First-principles data

Q: What does DFT-r2SCAN give for PdGeF$_6$ [R-3]?
A: The total magnetic moment per formula unit is 0.00 μB.

Q: What does DFT-r2SCAN give for Fe$_8$NiRh$_3$ [P4/mmm]?
A: The net moment per formula unit is 27.73 μB.

Q: What does WC give for Ni3Fe5 [Cmmm]?
A: The total magnetic moment per formula unit is 14.42 Bohr magnetons.

Task: estimate the optB88-vdW result for LiCrNbO$_4$ [P4$_3$22] (remark: another spin order may be lower).
Answer: total magnetic moment per formula unit 3.64 Bohr magnetons

Q: What does r2SCAN+rVV10 give for Ta$_7$Mo$_2$Sb [P4/nmm]?
A: The total magnetic moment per formula unit is 0.00 Bohr magnetons.

Q: What does PBEsol+SOC give for Cu2DySi2 [I4/mmm] (remark: other calculations of this phase find no net moment)?
A: The magnetic moment per formula unit is 4.61 μB.

Q: What does DFT-r2SCAN give for CaMgSi [P4/nmm]?
A: The total magnetic moment per formula unit is 0.00 Bohr magnetons.

Task: estimate the r2SCAN+rVV10 result for ZrSe$_3$ [P2$_1$/m].
Answer: total spin moment 0.00 μB per formula unit